Simulation summary

MgGaSiAs$_3$ (C222$_1$)
functional: DFT-r2SCAN
electron-phonon coupling λ with 0.1 holes per atom in r2SCAN: 0.70
logarithmic mean energy of the phonons that couple with 0.1 holes per atom in r2SCAN: 13.0 meV
superconducting temperature by anisotropic theory with 0.1 holes per atom in r2SCAN: 5.0 K
superconducting temperature with 0.1 holes per atom in r2SCAN: 4.7 K